First-principles data

## film of P4_2/m PdS(001) on Fd-3m Ge(100)
r2SCAN+rVV10 with HSE06 band edges results
valence band offset (PdS relative to Ge): -0.919 eV
conduction band offset (PdS relative to Ge): -0.709 eV

## Fm-3m Ba2MgWO6(100) on I4/mmm Ba2ZrO4(001)
r2SCAN+rVV10 with HSE06 band edges results
valence band offset (Ba2MgWO6 relative to Ba2ZrO4): -0.439 eV
conduction band offset (Ba2MgWO6 relative to Ba2ZrO4): -0.760 eV

## film of I-42d MgGeAs2(001) on F-43m InP(100)
r2SCAN+rVV10 with HSE06 band edges results
remark: not checked against measurements
valence band offset (MgGeAs2 relative to InP): 0.24 eV
conduction band offset (MgGeAs2 relative to InP): 0.37 eV

## F-43m GaP(111)B on Fd-3m C(111)
r2SCAN+rVV10 with HSE06 band edges results
valence band offset (GaP relative to C): 0.46 eV
conduction band offset (GaP relative to C): -2.63 eV

## Immm RbO(001) on P-4m2 AlGaAs2(100) [zincblende (110)]
r2SCAN+rVV10 with HSE06 band edges results
valence band offset (RbO relative to AlGaAs2): 0.26 eV
conduction band offset (RbO relative to AlGaAs2): 2.01 eV

## F-43m BeTe(110) on I-42d CuGaSe2(110), fit 3
r2SCAN+rVV10 with HSE06 band edges results
remark: this method missed its lab check
valence band offset (BeTe relative to CuGaSe2): 0.06 eV
conduction band offset (BeTe relative to CuGaSe2): 1.08 eV

## film of Pnma Ca3AsN(110) on P-3m1 Pd3P2S8(0001)
r2SCAN+rVV10 with HSE06 band edges results
valence band offset (Ca3AsN relative to Pd3P2S8): 1.40 eV
conduction band offset (Ca3AsN relative to Pd3P2S8): 0.51 eV

## Fm-3m SrTe(100) on Fm-3m MgO(100)
r2SCAN+rVV10 with HSE06 band edges results
valence band offset (SrTe relative to MgO): 2.43 eV
conduction band offset (SrTe relative to MgO): -2.07 eV